When an Al substitutional on Mg (AlMg) in MgLaNi₂P₂ (P3̄m1) (1 in 4) is calculated with optPBE-vdW (remark: doubtful: it includes the strain energy of another functional's geometry), the substitutional energy is 0.23 eV.